Computed values

Mn5Pt (Cmmm) by TM (remark: another spin order may be lower) → total magnetic moment 4.47 μB per formula unit
WPt$_3$ (I4/mmm, no. 139) by r²SCAN → magnetic moment per formula unit 0.00 μB